DFT results

r2SCAN meta-GGA predicts that InGaAs2 (Pmn21) has a lowest optical-branch frequency at the BZ center (negative for an imaginary mode) of 43.01 cm-1, an average lattice thermal conductivity at 300 K of 16.32 W/(m K) and an isotropic average of the lattice thermal conductivity tensor at 300 K in the absence of isotopic disorder of 16.42 W/(m K). As measured, In0.5Ga0.5As (alloy, F-43m) has a thermal conductivity of 0.05 W/(cm K) (polycrystal, lattice part, minimum of the alloy series).

MACE-MPA-0 (machine-learned potential) gives Zr4AlC2Sb (P-6m2, no. 187) a lowest optical-branch frequency at the BZ center (negative for an imaginary mode) of 71.85 cm-1.

rVV10 gives Mo2SSeTe2 (R3m, no. 160) (+1.2% isotropic strain within the (0001) plane) a lowest optical-branch frequency at the BZ center (negative for an imaginary mode) of 25.88 cm-1.

DFT (PBEsol) predicts that Ba2GaVO6 (Fm-3m, no. 225) has a lowest optical-branch frequency at the BZ center (negative for an imaginary mode) of 134.8 cm-1, a one-third of the trace of the high-frequency dielectric tensor of 6.499, an orientationally averaged refractive index in the long-wavelength limit of 2.549 and a signed birefringence (nε − nω) of 0.000.

r2SCAN meta-GGA predicts that OsBiSb (Pmn21, no. 31) has a lowest optical-branch frequency at the BZ center (negative for an imaginary mode) of 69.71 cm-1, an average lattice thermal conductivity at 300 K of 15.58 W/(m K) and an isotropic average of the lattice thermal conductivity tensor at 300 K in the absence of isotopic disorder of 15.77 W/(m K).

DFT (PBEsol) gives delafossite CuAlO2 (R-3m) a lowest optical-branch frequency at the BZ center (negative for an imaginary mode) of 154.2 cm-1.

DFT-LDA gives PbTe (P63/mmc) (remark: doubtful: the smearing may have much effect on the result) a lowest optical-branch frequency at the BZ center (negative for an imaginary mode) of 44.35 cm-1.

DFT (PBEsol) predicts that RbGaO2 (I-42d, no. 122) has a lowest optical-branch frequency at the BZ center (negative for an imaginary mode) of 84.24 cm-1, a one-third of the trace of the high-frequency dielectric tensor of 3.306, an orientationally averaged refractive index in the long-wavelength limit of 1.818 and a signed birefringence (nε − nω) of -0.028.

SevenNet-l3i5 (machine-learned potential) predicts that InAl5As3Bi3 (P3m1, no. 156) has a lowest optical-branch frequency at the BZ center (negative for an imaginary mode) of 21.67 cm-1.

DFT-LDA predicts that KLi2Bi (Pmmn, no. 59) has a lowest optical-branch frequency at the BZ center (negative for an imaginary mode) of 56.36 cm-1.

HSE06 hybrid DFT gives Cs2SrH4 (I4/mmm, no. 139) a lowest optical-branch frequency at the BZ center (negative for an imaginary mode) of 40.70 cm-1.

SevenNet-0 (machine-learned potential) predicts that CaSn2S3 (P-3m1, no. 164) has a lowest optical-branch frequency at the BZ center (negative for an imaginary mode) of -67.13 cm-1.

rVV10 gives HfZr2S2Se2Te2 (Cm, no. 8) (-1.2% isotropic strain within the (001) plane) a lowest optical-branch frequency at the BZ center (negative for an imaginary mode) of 48.17 cm-1.

SevenNet-0 (machine-learned potential) predicts that RbNa2TeF (P4/mmm, no. 123) has a lowest optical-branch frequency at the BZ center (negative for an imaginary mode) of -63.09 cm-1.

DFT-LDA gives L12 titanium trialuminide (+1% uniaxial deformation along [110], cell otherwise fixed) a lowest optical-branch frequency at the BZ center (negative for an imaginary mode) of 260.4 cm-1.

PET-OMat-S (machine-learned potential) gives YTi2BiO6 (I4mm) a lowest optical-branch frequency at the BZ center (negative for an imaginary mode) of 19.97 cm-1.